First-principles data

formula  symmetry  system  method  remark  result
BaPdV2O8  P-3  -  r²SCAN  -  max. polar LO freq. 954 cm-1
monoclinic SrMgSn2Se4  #10  -  r²SCAN+rVV10  -  stiffness coefficient c46 15.0 GPa
orthorhombic Ga2Te3 (digallium tritelluride)  #44  -  r²SCAN+rVV10  -  stiffness coefficient c11 77.2 GPa; stiffness coefficient c12 6.2 GPa; stiffness coefficient c13 18.1 GPa; stiffness coefficient c22 65.1 GPa; stiffness coefficient c23 19.3 GPa; stiffness coefficient c33 43.5 GPa
tetragonal LaYInGa  #99  -  r²SCAN  -  E_f -0.63 eV atom⁻¹
Cd3MgS3Se  R3m  -  GGA-PBEsol  -  E_f -0.81 eV atom⁻¹
a-Hf0.1667Si0.1667O0.6667  -  As-for-O substitution, averaged over sites  HSE  this method missed its lab check; a learned potential made the glass  vertical charge transition level above the VBM, charge -1 to 0 2.51 eV; vertical (Franck–Condon) -1 → 0 transition level below the CBM 3.43 eV
trigonal AlVWO6  #163  -  r²SCAN+U  -  shear elastic modulus 67.2 GPa; modulus of elasticity 182 GPa; ν 0.35; D_calc 6.50 g/cm3; bulk modulus of elasticity 199 GPa; universal anisotropy index (5G_V/GR + KV/KR − 6) 2.2
monoclinic Pb2Mn5O12  #12  -  r²SCAN+U+rVV10  -  shear elastic modulus 34 GPa; modulus of elasticity 90 GPa
orthorhombic Nb3Rh2Ir3  #47  -  r²SCAN  -  stiffness coefficient c11 463 GPa; stiffness coefficient c12 211 GPa; stiffness coefficient c13 190 GPa; stiffness coefficient c22 398 GPa; stiffness coefficient c23 226 GPa; stiffness coefficient c33 391 GPa
triclinic Fe13O15  #2  -  r²SCAN+U  -  mh* (12° from a) 28 mₑ
tetragonal La2Pt4Zn3In  #115  -  r²SCAN  -  DOS at the Fermi level 0.47 per eV per atom
tetragonal SrZnAsF  #129  Li-for-Sr substitution  r²SCAN with HSE06 band edges  -  acceptor ionization energy (-1/0) 0.04 eV; (-1/0) CTL below the CBM 1.46 eV